According to DFT-r2SCAN, Li2SiOS2 (Cmc2_1) has a shortest Si–O distance of 1.65 angstrom, a shortest Si–S distance of 2.09 angstrom and a shortest Li–S distance of 2.48 angstrom.
At the r2SCAN+U level, Na2CoGeO4 (Pc) shows a shortest Ge–O distance of 1.76 angstrom, a shortest Co–O distance of 1.96 angstrom and a shortest Na–O distance of 2.25 angstrom.
According to DFT-r2SCAN, Zn2CuSc2 (C2/m) has a shortest Cu–Zn distance of 2.46 angstrom and a shortest Sc–Cu distance of 2.74 angstrom.
At the DFT-r2SCAN level, SnGa2Zn3 (C2/m) shows a shortest Zn–Ga distance of 2.62 angstrom, a minimum Zn–Zn interatomic distance of 2.68 angstrom and a shortest Ga–Sn distance of 2.91 angstrom.
According to r2SCAN+U, PuInBa2O6 (I4/m) has a shortest Pu–O distance of 2.13 angstrom, a shortest In–O distance of 2.17 angstrom and a shortest Ba–O distance of 2.82 angstrom.
According to r2SCAN+rVV10, InLaRb2Br6 (P2_1/c) has a shortest La–Br distance of 2.93 angstrom, a shortest In–Br distance of 3.19 angstrom and a shortest Rb–Br distance of 3.39 angstrom.
According to DFT-r2SCAN, Pt2PdBaSi2 (P-3m1) has a shortest Pt–Si distance of 2.43 angstrom, a shortest Pd–Si distance of 2.73 angstrom and a shortest Ba–Pt distance of 3.48 angstrom.
According to DFT-r2SCAN, AgAcS2 (P2_1/c) has a shortest Ag–S distance of 2.46 angstrom and a shortest Ac–S distance of 3.01 angstrom.
At the r2SCAN+U level, Bi4CoFe3O12 (P1) shows a shortest Co–O distance of 1.86 angstrom, a shortest Fe–O distance of 1.94 angstrom and a shortest Bi–O distance of 2.26 angstrom.
According to DFT-r2SCAN, CoHfSc2 (Pnma) has a shortest Hf–Co distance of 2.42 angstrom and a shortest Sc–Co distance of 2.57 angstrom.
According to DFT-r2SCAN, ordered TiGa0.75Al0.25 (Pmmm) has a shortest Ga–Al distance of 2.78 angstrom, a minimum Ti–Ti interatomic distance of 2.78 angstrom and a shortest Ti–Ga distance of 2.79 angstrom.
At the DFT-r2SCAN level, Cs2Hg2F7 (P-1) shows a shortest Hg–F distance of 2.04 angstrom and a shortest Cs–F distance of 2.91 angstrom.